DFT results

| formula | space group | functional | remark | total spin moment [μB per formula unit] |
|---|---|---|---|---|
| Zr$_2$Sn$_2$FeCo | No. 90 | PBEsol | another spin order may be lower | 1.26 |
| LiFe2Ir4Ga | P4/mmm | r2SCAN | - | 8.76 |
| BeFeCl5 | C2/c | r²SCAN+U | - | 0.00 |
| GeO$_2$ | No. 61 | HSEsol | - | 0.00 |
| CoNi4Al5 | Cmmm | LDA | - | 0.00 |
| Rb$_2$TcBr$_5$F | No. 107 | r²SCAN+rVV10 | - | 0.00 |
| Cu$_2$InF$_6$ | No. 12 | r2SCAN | - | 1.00 |
| Rb$_4$CuCd$_3$F$_{12}$ | No. 139 | r2SCAN | - | 1.0 |